Computed values

C10H6N4O4 (space group Fmmm) was studied in HISS (remark: doubtful), where its mean electron effective mass equals 1.51 m_e.
Ge2K2O7PbSr (space group P3, No. 143) was studied in r2SCAN, where its mean electron effective mass equals 3.31 m_e.
AlK3Sc2Se6 (space group C2/m, No. 12) was studied in r²SCAN+rVV10, where its mean electron effective mass equals 0.71 m_e.
BaNa2Se4Ti (space group I-42m, No. 121) was studied in r²SCAN+rVV10, where its mean electron effective mass equals 1.80 m_e.
Al2In3P5 (space group R3m, No. 160) (-2% (11-20) biaxial strain) was studied in LDA, where its mean electron effective mass equals 0.39 m_e.
Within r²SCAN+rVV10, Cl8Na3Pu2 (space group C2/m, No. 12) is found to have a mean electron effective mass of 4.50 m_e.
Al3Ga2N5 (space group R3m, No. 160) was studied in LDA (remark: doubtful), where its mean electron effective mass equals 0.25 m_e.
C2H6Br3InSe (space group Pnma) was studied in r²SCAN+rVV10, where its mean electron effective mass equals 2.00 m_e.
AlMgScTe4 (space group I-4, No. 82) was studied in GLLB-SC, where its mean electron effective mass equals 0.56 m_e.
Cu3Mo2O9 (space group Pnma) was studied in r2SCAN, where its mean electron effective mass equals 27.00 m_e.
F2Mn2OSe2Sr2 (space group I4/mmm, No. 139) was studied in HISS, where its mean electron effective mass equals 0.55 m_e.
CdHgSe8Si2Tl4 (space group P-42m, No. 111) (same cell size and shape as Tl4CdHgSi2Te8) was studied in MVS, where its mean electron effective mass equals 0.45 m_e.
Cl6Eu5O4Si (space group C2/c, No. 15) was studied in r2SCAN, where its mean electron effective mass equals 0.45 m_e.
Zn2Ti2SnO8 (space group C2/m) was studied in r2SCAN, where its mean electron effective mass equals 1.16 m_e.
Within mBJ, AsKS3 (space group Immm, No. 71) is found to have a mean electron effective mass of 1.27 m_e.
Pb7STe6 (space group C2/m, No. 12) (+1% (001) biaxial strain) was studied in r2SCAN, where its mean electron effective mass equals 0.21 m_e.
Cd3In2S6 (space group R3, No. 146) was studied in r²SCAN+rVV10, where its mean electron effective mass equals 0.22 m_e.
AlAuLa2Se5 (space group Cmc21, No. 36) was studied in r²SCAN+rVV10, where its mean electron effective mass equals 1.00 m_e.
Er2Na3S6Tb (space group C2/m, No. 12) was studied in r2SCAN, where its mean electron effective mass equals 0.54 m_e.
GaNaS2 (space group P-3m1, No. 164) was studied in r2SCAN, where its mean electron effective mass equals 0.46 m_e.
Within r²SCAN+rVV10, C8H20Ga2O2 (space group P-1, No. 2) is found to have a mean electron effective mass of 0.77 m_e.
Within PBEsol+D3(BJ), Cu2CdSiTe4 (space group Ama2) (+4.5% shear strain between [100] and [010]) is found to have a mean electron effective mass of 0.08 m_e.
Within r2SCAN, Ac2O2Se (space group P-3m1, No. 164) is found to have a mean electron effective mass of 0.44 m_e.
elpasolite AlCs2F6K (space group Fm-3m, No. 225) was studied in r2SCAN, where its mean electron effective mass equals 0.46 m_e.